Computed values

HfTi4MoSi4 (hafnium titanium molybdenum silicide) [P4/m] / PBEsol / conventional cell volume (Z = 1): 150.4 Å³
HfSnTe3 [R-3] / r2SCAN / conventional cell volume (hexagonal axes): 1019 Å³ / number of formula units Z: 6 / volume per atom: 33.97 Å³
IrGe2 [Fm-3m] / PBEsol / conventional cell volume: 206.1 Å³ / number of atoms in the cell: 12 / volume per atom: 17.17 Å³
HfZrCN [P4/mmm] / r2SCAN / conventional cell volume (Z = 1): 49.20 Å³
fluorite-type CoSi2 / PBEsol / conventional cell volume (Z = 4): 150.0 Å³
ZnPbS2 [P4mm] / optB88-vdW / conventional cell volume (4 atoms): 96.45 Å³
Cs2KTl3Cl6 (cesium potassium thallium chloride) [C2/m] / r²SCAN+rVV10 / conventional cell volume (Z = 2): 805.2 Å³
Al2S2Se [C2/m] / PET-MAD-S 1.6+D3(BJ) (machine-learned potential) / conventional cell volume: 420.0 Å³ / number of formula units Z: 4 / volume per atom: 21.00 Å³
AlGaN2 [R-3m] / PBEsol / conventional cell volume (hexagonal axes): 106.1 Å³ / number of formula units Z: 3 / volume per atom: 8.841 Å³
ferroelectric LiTaO3 [R3c] / PBEsol / conventional cell volume (hexagonal axes, Z = 6): 314.9 Å³
CrTiTe4 (chromium titanium telluride) [C2/m] / r²SCAN+rVV10 / conventional cell volume (Z = 2): 321.7 Å³
Mg2Al3CrS8 [R-3m] / r2SCAN / conventional cell volume (hexagonal axes): 791.3 Å³ / number of formula units Z: 3